First-principles data

DFT (r2SCAN) gives MgPd3Cu2 (space group P-3m1) a shear elastic modulus of 53.6 GPa, a modulus of elasticity of 143 GPa, a ν of 0.34, a ρ of 9.41 g/cm³, a K of 148 GPa and an A^U of 2.5.
r2SCAN+rVV10 predicts that GdSiBr (space group P-3m1) has a shear elastic modulus of 16 GPa and a modulus of elasticity of 41 GPa.